r2SCAN run on Sr2Zn3Al5 (P-4m2), -1.5% biaxial strain in the (110) plane finished: energy relative to the unstrained cell = 3.523 meV/atom, mean in-plane stress, positive in tension = -1.790 GPa
r2SCAN+rVV10 shifted to the HSE06 gap run on Bi₂Ca₃Li₃Sb (P6̄2m) finished: theoretical onset above band gap = 0.10 eV, onset of direct absorption at 10 per μm = 2.38 eV, direct absorption at 589 nm = 2.2 per μm, efficiency of an ideal solar cell 0.5 μm thick by direct absorption = 27.4 %
r2SCAN+rVV10 run on Ba₆InN (C2/m) finished: energy of formation = -0.37 eV per atom
r2SCAN run on AsInSeZn (R3m) finished: volume = 25.8 Å³ per atom
r2SCAN+rVV10 run on FrHoCdSe3 (Cmcm) finished: distance to the next valence band = 0.00 eV
r2SCAN+U run on CaLaMo₂O₈ (I4̄) finished: electrons per atom (filled shells, La 5d) = 1.1, band centre from the valence band top (filled shells, La 5d) = -5.30 eV, electrons per atom (filled shells, La 4f) = 0.2, band centre from the valence band top (filled shells, La 4f) = -4.22 eV, electrons per atom (filled shells, Mo 4d) = 3.4, band centre from the valence band top (filled shells, Mo 4d) = -6.09 eV
r2SCAN run on AgSiY (Pnma) finished: wavelength (dip in reflectance) = 420 nm, reflectance (dip in reflectance) = 43 %
r2SCAN run on Co24Al5 (I-43m) finished: net moment = 1.42 μB per atom
r2SCAN run on NaPdS₃U (Cmcm) finished: electron density of states mass = 6.9 m_e, effective density of conduction states at 300 K = 4.5e+20 per cm³, distance to the next conduction band of its spin = 0.00 eV, hole mass = 3.0 m_e, hole density of states mass = 8.1 m_e, effective density of valence states at 300 K = 5.7e+20 per cm³
r2SCAN run on MgHf2ZrIr4 (R-3m) finished: plasma frequency = 4.81 eV, rms Fermi velocity = 4.61 ×10⁵ m/s, resistivity times mean free path = 11.2 ×10⁻¹⁶ Ω m², lowest plasma frequency = 4.62 eV, highest plasma frequency = 4.91 eV, resistivity times mean free path along best axis = 10.9 ×10⁻¹⁶ Ω m²
r2SCAN run on KGdPdO3 (C2/m) finished: electron mass (along b) = 0.18 m_e, electron mass (at 6° from a) = 35 m_e
r2SCAN run on Mg3CdO4 (Pmn21), (110) surface, ending in CdO over MgO finished: outer atoms move out from slab middle (O) = -0.10 Å, outer atoms move out from slab middle (Cd) = -0.15 Å
r2SCAN run on AlFe₅Mn₂ (I4/mmm) finished: volume = 12.4 Å³ per atom
r2SCAN+rVV10 run on CaEu2AsCl3 (P4/mmm) finished: quadrupole coupling size (Eu) = 441 MHz, highest NQR line (Eu) = 132 MHz, field gradient Vzz (As) = 3.35 ×10²¹ V/m², field gradient's asymmetry (As) = 0.00, quadrupole coupling size (As) = 25.2 MHz, highest NQR line (As) = 12.6 MHz
HSE06 run on InSiTe₃ (C2/m), As(Te), Wyckoff position 8j (0.24, 0.17, 0.74) finished: transition level above valence band (+1/-1) = 0.27 eV, transition level below conduction band (+1/-1) = 0.83 eV
HSE06 run on BiCa₂Rb₂Sb (P4mm), at the lattice parameters of K₂Ca₂SbBi finished: theoretical smallest direct gap = 2.038 eV
r2SCAN run on NdIrSi3 (I4mm) finished: mean Bader basin volume (Nd) = 18.5 Å³, mean Bader basin volume (Ir) = 25.3 Å³, mean Bader basin volume (Si) = 14.9 Å³
r2SCAN run on Bi₂La₂PSc₂ (I4/mmm), neutral V(La), periodic cell with 35 atoms finished: density of states within about 0.4 eV of the Fermi level = 0.757 states/eV per atom
r2SCAN run on Ag₄AuGa₃Sr₂ (P4̄m2) finished: mean Bader charge (Sr) = 1.43 e, mean Bader charge (Ag) = -0.52 e, mean Bader charge (Au) = -0.71 e, mean Bader charge (Ga) = -0.03 e
r2SCAN run on Nb5SiB2 (I4/mcm) (remark: metallic, and in good metals electrons carry most of the heat) finished: bulk over shear modulus = 1.44, longitudinal sound speed = 7.62 km/s, transverse sound speed = 4.58 km/s, mean sound speed = 5.06 km/s, Debye temperature = 622 K, minimum lattice thermal conductivity = 1.6 W/(m K)
r2SCAN run on Ba₃SiTe₅ (P4/ncc) finished: energy of formation = -1.42 eV per atom
r2SCAN run on Al₂LaSc (P4/mmm) finished: absorption of a small sphere in water (400 to 700 nm) = 14 μm²/μm³, absorption of a small sphere in water (700 to 1350 nm) = 3.6 μm²/μm³
r2SCAN+U run on SrCr2O4 (P21/m) finished: energy above hull = 12 meV/atom, density = 5.03 g/cm³
r2SCAN run on AlB2-type B₂Gd(0001) surface, terminated by a half layer of Gd, with 2 B beneath finished: tensile surface stress averaged over directions = 3.8 N/m